DFT results

Formula  Space group  Case  Functional  Initial-state core-level shift [eV]
palladium(IV) fluoride (PdF<sub>4</sub>)  Fdd2  Pd 3d, reference: palladium, in space group 225  r2SCAN  2.18
rocksalt chromium(III) nitride  -  Cr 2p, reference: chromium, in space group 229  r2SCAN  -0.73